formula & space group & theory & bulk modulus K [GPa] \\
\hline
monoclinic Ni₇ZnBi₁₆O₄₈ & C2/m & r2SCAN+U & 152 \\
orthorhombic ZnTi₂N & Cmcm & r²SCAN & 165 \\